DFT results

r2SCAN shifted to the HSE06 gap run on RbAgMg2F6 (rubidium silver magnesium fluoride) (P4/mmm) finished: refractive index in the long-wavelength limit = 1.50, optical permittivity ε_opt = 2.26, refractive index at a wavelength of 589 nm = 1.51, long-wavelength Δn = 0.001, Δn(589 nm) = 0.001, constringence = 87
HSE06 run on Ge4Se9 (Pca21), substitutional Cl impurity at the Se site (ClSe), site 4a at 0.15 0.34 0.48 (remark: further charges may be stable) finished: transition level ε(+/-) measured from the VBM = 1.29 eV, transition level ε(+/-) measured down from the CBM = 1.07 eV
r²SCAN run on MnCuPtAu (Pmmm), on the lattice of MnIrPtAu finished: electronic density of states near the Fermi level (within about 0.4 eV) = 0.267 states/eV per atom, frequency of the highest optical mode at Γ in the computed cell = 213.3 cm-1, largest single-site spin moment (m_max) = 4.320 μ_B
r²SCAN run on intermetallic V2CoRh6 (Fmmm) finished: μ_V = -0.34 μ_B, μ_Co = 1.61 μ_B
r2SCAN+U run on RhVO4 (rhodium vanadium oxide) (Cmcm), (021) surface finished: γ_surf = 1.4 J/m²
r2SCAN+rVV10 run on SiO2(01-11) [P3221]/Ca4P2O(001) [I4/mmm] stack finished: smallest cross-interface atomic separation = 2.09 Å
HSE06 run on monoclinic KErW2O8(110) surface, O termination above 2 O, from the bulk band edges (remark: 4f levels left out) finished: E_vac − E_VBM = 8.0 eV
r2SCAN+rVV10 with HSE06 band edges run on Ta4AlC3(0001) [P63/mmc]/BN(0001) [P63/mmc] stack (remark: this method failed a lab check: a barrier's change between two metals on one substrate) finished: Schottky barrier Φn = 2.41 eV, Schottky barrier Φp = 3.10 eV
LDA run on intermetallic Nb2Ni (Fmmm), Fmm2 order finished: electronic density of states near the Fermi level (within about 0.4 eV) = 0.878 states/eV per atom
r²SCAN run on Sr2MgCu3Ge4 (strontium magnesium copper germanide) (P-4m2) finished: interband contribution to ε2 at 3 eV = 10, interband contribution to ε2 at 5 eV = 7.3
r²SCAN run on LaTa(PO4)2(SO4) (Cc) finished: energy above the ground-state hull = 65 meV atom⁻¹, cohesive energy per atom = 5.85 eV per atom, ρ = 3.75 g/cm³, heat of formation with spin-orbit effects included = -2.568 eV per atom
r2SCAN with HSE06 band edges run on BaGa(BO3)F2 (P63/m), substitutional Be impurity at the B site (BeB) finished: emission linewidth at room temperature for electron capture by the 0 charge state = 0.81 eV
r²SCAN run on CsRbRe2O8 (cesium rubidium rhenium oxide) (R-3m) finished: Cs 5p electron count per atom (filled states) = 6.0, DOS-weighted average of E − E_VBM over occupied Cs 5p states = -5.15 eV, Rb 4p electron count per atom (filled states) = 6.0, DOS-weighted average of E − E_VBM over occupied Rb 4p states = -7.46 eV, Re 5d electron count per atom (filled states) = 3.9, DOS-weighted average of E − E_VBM over occupied Re 5d states = -3.70 eV
r2SCAN+rVV10 run on RuOI2 (Immm) finished: electric field gradient Vzz at Ru = -4.69 ×10²¹ V/m², Ru quadrupolar asymmetry parameter ηQ = 0.47, absolute value of eQV_zz/h at the ruthenium nucleus = 52.1 MHz, frequency of the uppermost Ru NQR line = 15.0 MHz, electric field gradient Vzz at O = 3.54 ×10²¹ V/m², O quadrupolar asymmetry parameter ηQ = 0.00
r2SCAN+rVV10 run on Pt2B(0001) [P63/mmc]/TaRuSb(110) [F-43m] stack (remark: this method failed a lab check: work of separation) finished: work of separation (WoS) = 3.73 J/m²
r2SCAN+rVV10 run on LiBaTe2 (P4/nmm) finished: small-sphere absorption in water over the 400–700 nm range = 13 μm²/μm³, small-sphere absorption in water over the 700–1350 nm range = 23 μm²/μm³
r2SCAN with HSE06 band edges run on Na3Cd2AsO6 (C2/m), substitutional F impurity at the O site (FO), site 8j at 0.21 0.36 0.71, in the growth that favours it most (remark: further charges may be stable) finished: energy of defect formation with the Fermi level at the gap centre = -0.36 eV
r²SCAN run on intermetallic La3ZnIn2 (P-3m1) finished: electric field gradient Vzz at Zn = 0.49 ×10²¹ V/m², Zn quadrupolar asymmetry parameter ηQ = 0.00, absolute value of eQV_zz/h at the zinc nucleus = 1.44 MHz, frequency of the uppermost Zn NQR line = 0.431 MHz
r²SCAN run on Sr2InGa4Al3 (P-4m2) finished: absolute value of eQV_zz/h at the indium nucleus = 144 MHz, frequency of the uppermost In NQR line = 24.1 MHz
HSE06 run on intermetallic AuCu4MgZn3 (Fmm2) finished: computed bandgap energy = 0.0 eV
r²SCAN run on Cs4TlCa3F12 (cesium thallium calcium fluoride) (Im-3m) finished: energy above the ground-state hull = 45 meV atom⁻¹, cohesive energy per atom = 4.45 eV per atom, ρ = 4.71 g/cm³, heat of formation with spin-orbit effects included = -3.364 eV per atom
r²SCAN run on Rh7Ge (rhodium germanide) (Fm-3m) finished: plasma energy ħω_p = 6.49 eV, vF,rms = 4.87 ×10⁵ m/s, ρ0λ product = 5.97 ×10⁻¹⁶ Ω m²
r2SCAN+U run on TlNiPdF5 (thallium nickel palladium fluoride) (Imma) finished: energy above the ground-state hull = 13 meV atom⁻¹, ρ = 6.42 g/cm³, heat of formation with spin-orbit effects included = -1.885 eV per atom
r²SCAN run on Ca2RhPtP2 (calcium rhodium platinum phosphide) (Pmc21) finished: small-sphere absorption in water over the 400–700 nm range = 15 μm²/μm³, small-sphere absorption in water over the 700–1350 nm range = 3.5 μm²/μm³